Computed values

Within WC, tetragonal Cs3AuBr2 [I4/mmm] is found to have a theoretical minimum direct energy gap of 2.837 eV.

Te2SeSO8 [Cm] (-1.6% uniaxial strain along [100]) was studied in DD-r²SCANH, where its theoretical minimum direct energy gap equals 5.297 eV.

trigonal HfSnPtS6 [P3m1] was studied in HSE06+D3(BJ), where its theoretical minimum direct energy gap equals 2.260 eV.

Within rVV10, triclinic C10H6Se2 [P-1] (at 0.5 GPa) is found to have a theoretical minimum direct energy gap of 2.113 eV.

Within HLE17, YZnPS [R-3m] is found to have a theoretical minimum direct energy gap of 1.710 eV.

Within GW (G0W0@HSE06), orthorhombic HfSH2 [Pmn21] (on the lattice of HfSeH2) is found to have a theoretical minimum direct energy gap of 1.210 eV.

chalcostibite CuSbS2 (+1% uniaxial strain along [001]) was studied in HSE, where its theoretical minimum direct energy gap equals 1.615 eV. When unstrained CuSbS2 (Pnma) is measured, the smallest direct gap is 1.6 eV (300 K, optical absorption).

Within HSE, tetragonal Na2HgSiS4 [I-42m] (-1.5% uniaxial strain along [110]) is found to have a theoretical minimum direct energy gap of 2.834 eV, a strain energy of 1.119 meV per atom and a σ_uniaxial (tensile > 0) of -0.989 GPa.

orthorhombic BAl3Sb2As2 [Cmm2] was studied in HSE12s, where its theoretical minimum direct energy gap equals 0.765 eV.

Within mTASK, B3N2P [C222] is found to have a theoretical minimum direct energy gap of 1.950 eV.

C10H10Br4N2Pt [C2/m] (on the lattice of C10H10Cl4N2Pt) was studied in HISS, where its theoretical minimum direct energy gap equals 2.378 eV.

hexagonal perovskite BaNiO3 was studied in HSE12s, where its theoretical minimum direct energy gap equals 3.543 eV.